Simulation summary

crystal; space group; system; theory; Poisson's ratio (Hill average); longitudinal speed of sound in a polycrystal [km/s]; transverse speed of sound in a polycrystal [km/s]; elastic Debye temperature [K]; expt.
half-Heusler LuPdSb; F-43m; -; DFT (PBEsol); 0.293; 4.122; 2.230; 263.6; -
NbTaW2; Cmm2, no. 35; -; DFT (r2SCAN); 0.341; 4.788; 2.353; 307.0; -
GaP; F-43m, no. 216; at the lattice parameters of GaAs; LAK; 0.105; 5.627; 3.737; 422.6; unstrained GaP (F-43m): Poisson's ratio = 0.31 (single crystal), longitudinal speed of sound = 6.32 km/s (298 K), transverse speed of sound = 3.75 km/s, Debye temperature = 446 K (300 K)
Si3NbN4; Pm-3m, no. 221; -; DFT (PBEsol); 0.338; 7.877; 3.901; 609.1; -
half-Heusler LiInGe; F-43m, no. 216; -; DFT (PBEsol); 0.199; 4.326; 2.652; 317.3; -
Cu3SbTe4; P-43m, no. 215; -; DFT-LDA; 0.330; 3.479; 1.751; 205.5; -
pyrite FeS2; -; -; DFT (PBEsol); 0.175; 8.549; 5.368; 756.1; Poisson's ratio = 0.16 (pyrite), longitudinal speed of sound = 8.1 km/s (pyrite), transverse speed of sound = 5.45 km/s (pyrite), Debye temperature = 645 K (pyrite, calorimetric)
WSTe; F-43m, no. 216; -; DFT (PBEsol); 0.405; 3.154; 1.263; 152.4; -